First-principles data

Task: estimate the r2SCAN+D3(BJ) result for a neutral missing Rh atom (VRh) in Rh2BaF12 (space group P-1, triclinic) (30 atoms per supercell).
Answer: avg. 1NN radial relaxation around the defect (+ outward, − inward) -0.239 Å and maximum change in position of a host atom 2.260 Å

Q: What does vdW-DF2 give for AgPdTi2 (space group Fm-3m, cubic) (at the lattice parameters of Sc2PdAg)?
A: The average DOS within approximately ±0.2 eV of the Fermi level is 1.417 states/eV per atom, the mean Fermi speed is 2.318 10⁵ m/s, the spin polarization around the Fermi energy is 29.20 % and the maximum site-projected spin moment is 0.837 μ_B.

Task: estimate the the Bethe-Salpeter equation (on r2SCAN's bands) result for K2TiAs2O8 (space group P-3, trigonal).
Answer: BSE binding energy of the lowest singlet exciton 1.616 eV, splitting between the lowest singlet and the lowest bright exciton 115 meV, energy difference ΔE between the first non-dark singlet state and the lowest singlet state 115 meV, total oscillator strength density of the lowest-lying bright exciton 0.15 per nm³, oscillator strength of the first bright exciton along its strongest polarization direction 0.2 per nm³ and energy of the lowest singlet exciton relative to the lowest triplet 175.7 meV

Task: estimate the r2SCAN+rVV10 result for a TmIn3(100) [Pm-3m]/ScBO3(10-14) [R-3c] junction.
Answer: minimum interfacial distance 2.21 Å and interfacial dipole energy 0.21 eV

Q: What does DFT-r2SCAN give for Pd6LaBa (space group P4/mmm, tetragonal)?
A: The mass density is 9.86 g cm⁻³, the energy relative to competing phases is 110 meV atom⁻¹, the E_coh per atom is 4.38 eV per atom and the D(E_F) is 0.28 per eV per atom.

Task: estimate the DFT-r2SCAN result for Ag5BF8 (space group I-4, tetragonal).
Answer: Bader volume averaged over Ag sites 20.4 Å³, Bader volume averaged over B sites 1.0 Å³ and Bader volume averaged over F sites 12.8 Å³

Q: What does DFT-HSE06 give for the SnCa2O2S2 (2 0 -1) surface (space group C2/m, monoclinic) (top layer Ca, then O, from the bulk band edges)?
A: The VBM depth below vacuum is 5.35 eV.

Task: estimate the DFT-r2SCAN result for Hf4BN3 (space group R-3m, rhombohedral).
Answer: mean surface energy of the equilibrium morphology 1.63 J/m2, fractional area of the dominant set of symmetry-equivalent faces on the Wulff polyhedron 93 %, flatness of the equilibrium crystal shape 1.02, degree of elongation of the equilibrium particle shape 1, sphericity of the Wulff shape 0.82 and formation energy of a 5-nanometer particle -1.410 eV per atom

Task: estimate the r2SCAN+rVV10 result for CdMg2Sb2 (space group P3m1, trigonal).
Answer: hull distance 10 meV atom⁻¹, E_coh per atom 2.45 eV per atom, mass density 5.15 g cm⁻³ and E_form (SOC) -0.340 eV per atom

Task: estimate the r2SCAN with HSE06 band edges result for an interstitial H atom (H_i) in kesterite SnZnAg2S4 (optimal growth conditions for forming the defect).
Answer: defect formation energy at mid-gap 1.20 eV

Q: What does DFT-r2SCAN give for ErPt2Si (space group Pnma)?
A: The electric field gradient V_zz at Si is 1.70 ×10²¹ V/m².

Task: estimate the mBEEF result for Ag2Cu2Ni (space group Cm, monoclinic).
Answer: average DOS within approximately ±0.4 eV of the Fermi level 0.519 states/eV per atom and enthalpy of mixing ΔH_mix from the I4/m end members NiCu4 and NiAg4 76.69 meV atom⁻¹

Q: What does r2SCAN with HSE06 band edges give for Sn vacancy in pyrite-type SnO2 (space group Pa-3) (in the growth that favours it most) (remark: further charges may be stable)?
A: The charge-state -2 formation energy (E_F at the VB maximum) is 12.61 eV, the charge-state -3 formation energy (E_F at the VB maximum) is 14.74 eV and the charge-state -4 formation energy (E_F at the VB maximum) is 16.84 eV.

Task: estimate the DFT-r2SCAN result for CdIrLa (space group Cmcm, orthorhombic).
Answer: electric field gradient V_zz at La -7.03 ×10²¹ V/m², absolute value of the nuclear quadrupole coupling constant of lanthanum 35.0 MHz, highest La NQR frequency 7.35 MHz, electric field gradient V_zz at Cd -12.3 ×10²¹ V/m² and asymmetry parameter of the electric field gradient at Cd 0.03

Q: What does the study of a defect (r2SCAN+rVV10, against HSE06's band edges, with one trapped carrier's self-interaction removed) give for Al incorporated on the Mg sublattice (AlMg) in zinc-blende MgSe (space group F-43m, cubic)?
A: The defect formation energy at mid-gap under the most favorable growth conditions is -0.34 eV.

Task: estimate the DFT-r2SCAN result for Sr2MgIr4Sn3 (space group P-4m2).
Answer: real part ε_1 of the complex permittivity for 633 nm light -1.9 and imaginary part of the dielectric constant at a wavelength of 633 nm 19

Q: What does rVV10 give for an isolated sheet of ZrHfS4 (space group C2/m, monoclinic) (1 monolayer)?
A: The cleavage energy E_cl is 0.36 J/m2.

Task: estimate the DFT-r2SCAN result for Rh5NbZr2 (space group Pbam, orthorhombic).
Answer: unscreened free-carrier plasma energy ħω_p 3.00 eV, minimum unscreened plasma energy over polarizations 2.75 eV, position of the lowest plasmon resonance 11.00 eV, α_s (opaque sample) 43 %, luminous transmittance of a 10 nm thick film 18 % and hyperbolic bandwidth 0.00 eV

Q: What does r2SCAN with HSE06 band edges give for a missing O atom (VO) in Ba4B2ON4 (space group Cmce, orthorhombic) (remark: further charges may be stable)?
A: The number of unpaired electrons in the +2 charge state is 0.00, the number of unpaired electrons in the +1 charge state is 1 and the number of unpaired electrons in the 0 charge state is 0.00.

Task: estimate the DFT-r2SCAN result for Y14Ge4O29F5 (space group P1, triclinic).
Answer: Bader volume averaged over Y sites 12.4 Å³, Bader volume averaged over Ge sites 8.3 Å³, Bader volume averaged over O sites 15.4 Å³ and Bader volume averaged over F sites 14.6 Å³

Task: estimate the DFT-r2SCAN result for InLa2Ge2 (space group P4/mbm, tetragonal).
Answer: closest Ge–Ge contact distance 2.52 Å, minimum indium–germanium bond distance d_min 3.10 Å and minimum lanthanum–germanium bond distance d_min 3.15 Å

Q: What does DFT-r2SCAN give for Au2RhBa4 (space group C2/m, monoclinic)?
A: The net spin moment is 0.04 μB per atom.

Task: estimate the DFT-r2SCAN result for AlPdZrLi (space group F-43m, cubic).
Answer: E_f -0.67 eV per atom

Task: estimate the DFT-r2SCAN result for Mg3BiN (space group Pm-3m).
Answer: G 61.8 GPa, modulus of elasticity 148 GPa, Poisson ratio 0.20, mass density 5.79 g cm⁻³, bulk modulus (K) 80.8 GPa and A^U 0.24

Q: What does DFT-r2SCAN give for RhPtGe4 (space group C2/c)?
A: The electric field gradient V_zz at Rh is -2.06 ×10²¹ V/m².

Q: What does r2SCAN+rVV10 give for brannerite-type V2MgO6 (absolute temperature 600 K)?
A: The cubic anharmonic force as a percentage of the harmonic force at classical thermal displacements is 21, the 4ph percentage of the scattering rate of heat-carrying modes is 20 and the coherences' conductivity κ_C as a percentage of total lattice thermal conductivity is 14.

Task: estimate the DFT-HSE06 result for Pu4Cs3Br12 (space group Immm, orthorhombic).
Answer: theoretical energy gap for one spin direction 5.81 eV

Task: estimate the r2SCAN+rVV10 result for Pm2NdTl3S6 (space group C2/m, monoclinic) (remark: 4f levels left out).
Answer: hull distance 0.0 meV atom⁻¹, mass density 6.27 g cm⁻³ and E_form (SOC) -1.656 eV per atom

Q: What does DFT-r2SCAN give for Bi/CdSe(10-10)?
A: The interfacial energy is 0.55 J/m2.

Task: estimate the DFT-r2SCAN result for BaCuSi2O6 (space group I41/acd).
Answer: maximum local moment m_max 0.67 μ_B, magnetisation μ_0M 0.00 T and FM stabilisation energy against the most favourable competing order -6 meV per magnetic atom

Task: estimate the r2SCAN+rVV10 result for AuLaSrTe2Se (space group Cmcm, orthorhombic).
Answer: energy separation ΔE to the next valence band 0.00 eV

Q: What does r2SCAN with HSE06 band edges give for Mg incorporated on the Ga sublattice (MgGa) in AlGaZnO4 (space group Imma, orthorhombic) (remark: further charges may be stable)?
A: The free-to-bound emission linewidth at 300 K (electron capture in charge state 0) is 0.67 eV.